Computed values

With r2SCAN+rVV10, we obtain for trigonal TiS2(0001) with a face-centered cubic Au(111) overlayer a shortest nearest-neighbour distance across the interface of 2.59 Å and an interfacial dipole shift of -0.772 eV.